Computed values

[r2SCAN meta-GGA] Th4PrN5 in I4/m: unit-cell volume = 346.8 Å³, number of atoms in the cell = 20
[DFT (PBEsol)] NaTl-type InLi: unit-cell volume = 310.5 Å³, number of formula units Z = 8
[PET-OMat-S (machine-learned potential)] ZnSc2C in P63/mmc: unit-cell volume (Z = 2) = 139.0 Å³
[MACE-MPA-0 (machine-learned potential)] Ti3GeO8 in Cmmm: unit-cell volume (Z = 2) = 250.3 Å³, volume per atom = 10.43 Å³
[PET-OMat-S (machine-learned potential)] ordered Cd0.6Hg0.4Se in R3m: unit-cell volume (hexagonal axes, 30 atoms) = 908.1 Å³
[DFT (PBE)] NiPdCoFe in Pmmm: unit-cell volume (Z = 1) = 49.37 Å³, volume per atom = 12.34 Å³
[rVV10] Sb2Se in P4/nmm: unit-cell volume (Z = 2) = 176.8 Å³, volume per atom = 29.47 Å³
[r2SCAN+rVV10] AgSbSe2 (silver antimony diselenide) in Fd-3m: unit-cell volume = 1501 Å³, number of formula units Z = 16